Calculated properties

InAl5P2As4 in P3m1; DFT-PBEsol; conventional cell volume 274.7 Å³; number of formula units Z 1
OsOI2 in Immm, No. 71; r²SCAN+rVV10; volume of the conventional unit cell 197.0 Å³; number of atoms in the cell 8; volume per atom 24.62 Å³
chrysene (C18H12); r²SCAN+D3(BJ); conventional cell volume 1101 Å³; number of formula units Z 4; volume per atom 9.176 Å³
SiP in R3m; DFT (LDA); cell volume (hexagonal axes) 232.6 Å³; number of atoms in the cell 12; volume per atom 19.38 Å³
cubic ScN; DFT-PBE; cell volume 92.23 Å³; number of formula units Z 4
AuIn in P63/mmc, No. 194; DFT-r2SCAN; volume of the unit cell (Z = 2) 89.31 Å³; volume per atom 22.33 Å³
LiBC in P63/mmc, No. 194; DFT-r2SCAN; volume of the conventional unit cell 45.54 Å³; number of atoms in the cell 6; volume per atom 7.590 Å³
SrCa2Ag2Zn in C2/m, No. 12; r²SCAN+D3(BJ); unit cell volume (Z = 4) 614.9 Å³